Simulation summary

According to r²SCAN+rVV10, NiAs-type CrSe (P63/mmc) has a DOS at the Fermi level of 0.307 per eV per atom.
At the r2SCAN level, PdSrSi<sub>3</sub> (I4mm, #107) shows a DOS at the Fermi level of 0.31 per eV per atom.
At the r²SCAN+rVV10 level, PdCl<sub>3</sub> (palladium trichloride) (Immm, #71) shows a DOS at the Fermi level of 0.379 per eV per atom.